[DFT (r2SCAN)] WRh5 (No. 65): unit-cell volume (12 atoms) = 168.0 Å³, volume per atom = 14.00 Å³
[DFT (r2SCAN)] La2In (No. 62): unit cell volume = 396.4 Å³, number of atoms in the cell = 12
[DFT-PBE] RbAg3Br4 (Pm-3m): unit cell volume = 232.9 Å³, number of atoms in the cell = 8, volume per atom = 29.11 Å³
[DFT-PBEsol] Cd2Zn2SeSTe2 (P3m1): conventional cell volume (8 atoms) = 217.6 Å³
[r2SCAN+rVV10] Cs2TlGeCl5 (No. 36): volume of the unit cell (36 atoms) = 1173 Å³, volume per atom = 32.57 Å³
[r2SCAN+rVV10] PdAu2F6 (No. 2): volume of the conventional unit cell (Z = 1) = 125.6 Å³, volume per atom = 13.96 Å³
[r2SCAN+rVV10] Sc4TiVPd6 (C2/m) (remark: doubtful): cell volume V = 404.9 Å³, number of formula units Z = 2, volume per atom = 16.87 Å³
[r2SCAN+rVV10] YAg2BiSe4 (No. 166): unit cell volume (hexagonal axes) = 576.7 Å³, number of atoms in the cell = 24
[DFT (r2SCAN)] Na2Te (No. 129): cell volume V = 178.4 Å³, number of atoms in the cell = 6
[PBE+U] Sr4FeWO8 (No. 65): unit cell volume (28 atoms) = 415.5 Å³
[MACE-MPA-0+D3(BJ) (machine-learned potential)] BaN6 (No. 70): volume of the unit cell (Z = 8) = 949.1 Å³
[DFT (r2SCAN)] Ti3Sn7O20 (No. 65): volume of the unit cell = 695.4 Å³, number of atoms in the cell = 60
[DFT-PBEsol] GeC2N4 (Pn-3m): unit cell volume (Z = 2) = 324.6 Å³
[MACE-MPA-0+D3(BJ) (machine-learned potential)] AsP (R3m) (remark: doubtful: it relaxed to a cell whose proportions differ from the given one's by over 8%): volume of the conventional unit cell (hexagonal axes) = 113.6 Å³, number of atoms in the cell = 6
[r2SCAN+rVV10] NiPb3P4 (No. 121): cell volume (16 atoms) = 399.1 Å³
[r2SCAN+rVV10] TlHgBrF2 (P21/m): unit-cell volume (Z = 2) = 216.3 Å³, volume per atom = 21.63 Å³
[PET-OMAD-S (machine-learned potential)] Sc7GaN8 (No. 65): cell volume V = 350.0 Å³, number of formula units Z = 2
[DFT (r2SCAN)] TaPd24Cu2Zn10Al11 (No. 164): cell volume V = 676.3 Å³, number of atoms in the cell = 48
[r2SCAN+rVV10] SrZn(CO3)2 (No. 148): unit cell volume (hexagonal axes, 30 atoms) = 342.0 Å³
[r2SCAN+rVV10] Hf4O (No. 221): cell volume = 89.73 Å³, number of atoms in the cell = 5
[BEEF-vdW] Ba2SrLu2O5Te (No. 139): unit cell volume (44 atoms) = 904.5 Å³
[PET-OMat-S (machine-learned potential)] Mg4TaO5 (I4/m): volume of the unit cell (Z = 2) = 206.1 Å³
[DFT (r2SCAN)] TaMo6 (No. 139): volume of the unit cell = 223.2 Å³, number of formula units Z = 2
[MS1] CdSnF6 (No. 225): unit cell volume = 598.1 Å³, number of formula units Z = 4